Calculated properties

| crystal | space group | case | method | remark | result | observed |
|---|---|---|---|---|---|---|
| Pa2PBr2 | C2/m | - | HSE06 hybrid DFT | - | computed E_g 0.00 eV | - |
| (0001) Bi6SnSe10 surface | No. 166 | outermost layer Se, subsurface Bi, Se, Bi, Se, Se, Bi, Se and Sn | r2SCAN+rVV10 | - | Se surface-atom displacement along the outward normal, referenced to the slab center 0.00 Å | - |
| CaSO4·2H2O gypsum | - | - | r2SCAN+rVV10 | - | computed E_g 6.56 eV | - |
| Ba6Bi3P | P21/c | - | r2SCAN+rVV10 | - | bulk modulus K 25 GPa | - |
| ThRhSn | No. 189 | - | r2SCAN meta-GGA | - | Th 6d electron count per atom (filled states) 2.7; occupied Th 6d band centre relative to E_F -2.88 eV; Th 5f electron count per atom (filled states) 0.6; occupied Th 5f band centre relative to E_F -2.07 eV; Rh 4d electron count per atom (filled states) 8.3; occupied Rh 4d band centre relative to E_F -2.92 eV | - |
| Sr5N2Se2 | No. 12 | (001) plane strained biaxially by +3%, remaining dimensions unchanged | MACE-MPA-0 (machine-learned potential) | - | energy difference ΔE with respect to the unstrained lattice 15.38 meV/atom; mean biaxial stress (tension positive) 2.816 GPa | - |
| Y4N2SeS2 | No. 12 | - | r2SCAN meta-GGA | - | theoretical density 4.44 g/cc; decomposition energy (negative if stable) 19 meV/atom; cohesive energy E_c 6.01 eV/atom | - |
| LaAgO2 | No. 194 | - | r2SCAN meta-GGA | - | ab-plane effective electron mass 0.99 m0; electron effective mass along [001] 0.63 m0 | - |
| amorphous Sn73Ga21Zr6 oxide | - | - | r2SCAN meta-GGA | a learned potential made the glass | low-frequency dielectric constant 15.7 | - |
| (0001) CaMg3Cu3 surface | No. 176 | 8.4 Å thick layer | HSE03 | - | computed E_g 0.00 eV | - |
| CaPdO(AsO4) | No. 2 | - | r2SCAN shifted to the HSE06 gap | - | computed E_onset − E_g 0.00 eV; direct-transition absorption onset at α = 10 × 10⁴ cm⁻¹ 1.23 eV; α_direct at λ = 589 nm 13 per μm; theoretical maximum power conversion efficiency of a 0.5 μm thick solar cell from direct absorption 33.3 % | - |
| olivine-type beryllium aluminium oxide | - | - | rev-vdW-DF2 | - | effective isotropic shear modulus μ 152 GPa; tensile modulus (isotropic) 371 GPa; isotropic Poisson's ratio 0.219; c11 414 GPa; c12 117 GPa; c13 103 GPa | shear modulus 160 GPa (chrysoberyl, single crystal, 298 K, isotropic average), Young's modulus 446 GPa, Poisson's ratio 0.3 |
| AgTaO3 (silver tantalate) | No. 167 | CB electrons | r2SCAN + spin-orbit coupling | - | peak τ-scaled power factor σS²/τ at 300 K 30 ×10¹⁰ W/(m K² s); peak τ-scaled power factor σS²/τ at 600 K 70 ×10¹⁰ W/(m K² s); peak τ-scaled power factor σS²/τ at 900 K 100 ×10¹⁰ W/(m K² s) | - |
| NaSrScF6 | No. 149 | - | r2SCAN meta-GGA | doubtful | hole effective mass (harmonic mean over directions) 7.315 m0 | - |
| Sr2MgSbAs | No. 36 | - | r2SCAN+rVV10 | - | C11 86.3 GPa; C12 26.3 GPa; C13 28.0 GPa; C22 65.6 GPa; C23 22.8 GPa; C33 63.5 GPa | - |
| Li4PbPdO6 | C2 | - | r2SCAN meta-GGA | - | C46 -25.8 GPa | - |
| KTlCu4Nb2S8 | Pm | - | vdW-DF-C09 | doubtful: it includes the strain energy of another functional's geometry | formation enthalpy -0.90 eV/atom | - |
| pyrochlore manganese pyroantimonate | - | - | r2SCAN meta-GGA | - | theoretical density 5.89 g/cc; decomposition energy (negative if stable) 87 meV/atom; cohesive energy E_c 4.51 eV/atom | - |
| K3Na(BO3)2 | P-3m1 | - | r2SCAN meta-GGA | - | spacing between the uppermost valence band and the next one of like spin 0.05 eV | - |
| Ca6Mg2P | No. 225 | - | r2SCAN meta-GGA | - | N_3d(E_F) of Ca in states/(eV·Ca atom) 0.67; N_3p(E_F) of P in states/(eV·P atom) 0.090 | - |
| (001) HfVO4 surface | No. 14 | 14.6 Å thick layer | PBEsol+DMFT | - | max. long-lived d moment (PM state) 1.953 Bohr magnetons; largest instantaneous d-electron local moment 2.187 Bohr magnetons | - |
| NiPt3 | No. 12 | - | r2SCAN meta-GGA | - | formation enthalpy -0.08 eV/atom | - |
| C3H4N3ORbS3 | No. 2 | - | r2SCAN+rVV10 | - | C24 -4.5 GPa; C25 1.9 GPa; C26 -3.6 GPa; C34 5.1 GPa; C35 -13.3 GPa; C36 -3.6 GPa | - |
| La2Pt3InGa4 | No. 115 | - | r2SCAN meta-GGA | - | plasma energy ħω_p 4.23 eV; root-mean-square Fermi velocity 5.40 ×10⁵ m/s; resistivity–mean free path product (ρλ) 15.6 ×10⁻¹⁶ Ω m²; lowest plasma frequency ω_p 2.57 eV; ω_p,max 4.85 eV; resistivity–mean free path product along the best axis 11.9 ×10⁻¹⁶ Ω m² | - |